First-principles data

[r2SCAN] FeCoPt₂ (Cmmm): distance to the convex hull = 34 meV atom⁻¹, cohesion energy = 5.45 eV per atom, density of states at the Fermi level = 0.62 per eV per atom, unrenormalized Sommerfeld coefficient γ_0 = 5.88 mJ/(mol K²), ρ_calc = 15.35 g/cm3, DFT+SOC formation energy = -0.245 eV per atom
[r2SCAN] Sc₈Fe₂Rh (C2/m): distance to the convex hull = 154 meV atom⁻¹, cohesion energy = 4.37 eV per atom, density of states at the Fermi level = 0.74 per eV per atom, unrenormalized Sommerfeld coefficient γ_0 = 19.2 mJ/(mol K²), ρ_calc = 4.22 g/cm3
[r2SCAN] AlTi₄S₈ (R-3m): distance to the convex hull = 68 meV atom⁻¹, cohesion energy = 5.00 eV per atom, density of states at the Fermi level = 0.31 per eV per atom, unrenormalized Sommerfeld coefficient γ_0 = 9.4 mJ/(mol K²), ρ_calc = 3.30 g/cm3
[r2SCAN] Ti₅Ga₃O (P6₃/mcm): distance to the convex hull = 0.0 meV atom⁻¹, cohesion energy = 4.93 eV per atom, density of states at the Fermi level = 0.52 per eV per atom, unrenormalized Sommerfeld coefficient γ_0 = 10.98 mJ/(mol K²), ρ_calc = 5.94 g/cm3
[r2SCAN] Sr₂Mn₂P₂N (C2/m): distance to the convex hull = 0.0 meV atom⁻¹, cohesion energy = 4.14 eV per atom, density of states at the Fermi level = 0.21 per eV per atom, unrenormalized Sommerfeld coefficient γ_0 = 3.43 mJ/(mol K²), ρ_calc = 4.50 g/cm3
[r2SCAN] RhIrCu (P4/nmm): distance to the convex hull = 20 meV atom⁻¹, cohesion energy = 5.48 eV per atom, density of states at the Fermi level = 0.85 per eV per atom, unrenormalized Sommerfeld coefficient γ_0 = 5.97 mJ/(mol K²), ρ_calc = 15.07 g/cm3, DFT+SOC formation energy = -0.003 eV per atom
[r2SCAN] LaAcPd2P2 (P-3m1): distance to the convex hull = 1 meV atom⁻¹, cohesion energy = 5.15 eV per atom, density of states at the Fermi level = 0.14 per eV per atom, unrenormalized Sommerfeld coefficient γ_0 = 1.92 mJ/(mol K²), ρ_calc = 8.08 g/cm3, DFT+SOC formation energy = -1.411 eV per atom
[r2SCAN] ScCo4In (P63mc): distance to the convex hull = 6 meV atom⁻¹, cohesion energy = 4.41 eV per atom, density of states at the Fermi level = 0.99 per eV per atom, unrenormalized Sommerfeld coefficient γ_0 = 14.04 mJ/(mol K²), ρ_calc = 7.93 g/cm3
[r2SCAN] Ba₂Au₃Ga₄Al (P-4m2): distance to the convex hull = 58 meV atom⁻¹, cohesion energy = 3.51 eV per atom, density of states at the Fermi level = 0.47 per eV per atom, unrenormalized Sommerfeld coefficient γ_0 = 11.1 mJ/(mol K²), ρ_calc = 8.58 g/cm3, DFT+SOC formation energy = -0.597 eV per atom
[r2SCAN] Y₅Ir₂Pd (I4/mcm): distance to the convex hull = 34 meV atom⁻¹, cohesion energy = 5.64 eV per atom, density of states at the Fermi level = 0.88 per eV per atom, unrenormalized Sommerfeld coefficient γ_0 = 16.56 mJ/(mol K²), ρ_calc = 8.01 g/cm3, DFT+SOC formation energy = -0.760 eV per atom
[r2SCAN] MoCrRuPt (Pmmm): distance to the convex hull = 130 meV atom⁻¹, cohesion energy = 5.40 eV per atom, density of states at the Fermi level = 0.72 per eV per atom, unrenormalized Sommerfeld coefficient γ_0 = 6.80 mJ/(mol K²), ρ_calc = 12.93 g/cm3, DFT+SOC formation energy = -0.127 eV per atom
[r2SCAN] V5Cr4Rh (P4/mmm): distance to the convex hull = 63 meV atom⁻¹, cohesion energy = 4.37 eV per atom, density of states at the Fermi level = 0.74 per eV per atom, unrenormalized Sommerfeld coefficient γ_0 = 17.4 mJ/(mol K²), ρ_calc = 7.31 g/cm3
[r2SCAN] HfTa₂Mn₉ (R-3m): distance to the convex hull = 79 meV atom⁻¹, cohesion energy = 4.29 eV per atom, density of states at the Fermi level = 0.65 per eV per atom, unrenormalized Sommerfeld coefficient γ_0 = 18.4 mJ/(mol K²), ρ_calc = 9.90 g/cm3, DFT+SOC formation energy = -0.015 eV per atom
[r2SCAN] Y₆Pd₅Pt (Cmmm): distance to the convex hull = 39 meV atom⁻¹, cohesion energy = 5.20 eV per atom, density of states at the Fermi level = 0.58 per eV per atom, unrenormalized Sommerfeld coefficient γ_0 = 16.4 mJ/(mol K²), ρ_calc = 8.17 g/cm3, DFT+SOC formation energy = -0.954 eV per atom
[r2SCAN] Ca₃Ag₃P (Cmcm): distance to the convex hull = 42 meV atom⁻¹, cohesion energy = 3.22 eV per atom, density of states at the Fermi level = 0.31 per eV per atom, unrenormalized Sommerfeld coefficient γ_0 = 5.04 mJ/(mol K²), ρ_calc = 4.60 g/cm3
[r2SCAN] Nb₅B₂S₂ (Cmce): distance to the convex hull = 98 meV atom⁻¹, cohesion energy = 6.42 eV per atom, density of states at the Fermi level = 0.49 per eV per atom, unrenormalized Sommerfeld coefficient γ_0 = 10.44 mJ/(mol K²), ρ_calc = 7.28 g/cm3
[r2SCAN+rVV10] ZrTiTe4 (C2/m): distance to the convex hull = 15 meV atom⁻¹, cohesion energy = 4.41 eV per atom, density of states at the Fermi level = 0.32 per eV per atom, unrenormalized Sommerfeld coefficient γ_0 = 4.50 mJ/(mol K²), ρ_calc = 6.17 g/cm3, DFT+SOC formation energy = -0.924 eV per atom
[r2SCAN] Ni₂AgSi₄ (R-3m): distance to the convex hull = 57 meV atom⁻¹, cohesion energy = 4.65 eV per atom, density of states at the Fermi level = 0.22 per eV per atom, unrenormalized Sommerfeld coefficient γ_0 = 3.64 mJ/(mol K²), ρ_calc = 5.64 g/cm3
[r2SCAN+rVV10] TaNi₂Te₂S (P2₁/m): distance to the convex hull = 50 meV atom⁻¹, cohesion energy = 4.88 eV per atom, density of states at the Fermi level = 0.51 per eV per atom, unrenormalized Sommerfeld coefficient γ_0 = 7.20 mJ/(mol K²), ρ_calc = 7.66 g/cm3, DFT+SOC formation energy = -0.503 eV per atom
[r2SCAN+rVV10] Cu₂VSe₄ (P-42m): distance to the convex hull = 81 meV atom⁻¹, cohesion energy = 3.89 eV per atom, density of states at the Fermi level = 0.77 per eV per atom, unrenormalized Sommerfeld coefficient γ_0 = 12.67 mJ/(mol K²), ρ_calc = 5.09 g/cm3
[r2SCAN] CoRh₄ (R-3m): distance to the convex hull = 42 meV atom⁻¹, cohesion energy = 5.27 eV per atom, density of states at the Fermi level = 1.20 per eV per atom, unrenormalized Sommerfeld coefficient γ_0 = 14.15 mJ/(mol K²), ρ_calc = 11.76 g/cm3
[r2SCAN+rVV10] SrSn₂Sb₂ (R-3m): distance to the convex hull = 0.0 meV atom⁻¹, cohesion energy = 3.40 eV per atom, density of states at the Fermi level = 0.03 per eV per atom, unrenormalized Sommerfeld coefficient γ_0 = 0.30 mJ/(mol K²), ρ_calc = 5.88 g/cm3, DFT+SOC formation energy = -0.506 eV per atom
[r2SCAN] LaRuIn (C2/m): distance to the convex hull = 71 meV atom⁻¹, cohesion energy = 4.62 eV per atom, density of states at the Fermi level = 0.54 per eV per atom, unrenormalized Sommerfeld coefficient γ_0 = 3.78 mJ/(mol K²), ρ_calc = 8.29 g/cm3
[r2SCAN] YbAgAuSi2 (I-4m2): distance to the convex hull = 23 meV atom⁻¹, cohesion energy = 4.00 eV per atom, density of states at the Fermi level = 0.42 per eV per atom, unrenormalized Sommerfeld coefficient γ_0 = 4.95 mJ/(mol K²), ρ_calc = 9.63 g/cm3, DFT+SOC formation energy = -0.482 eV per atom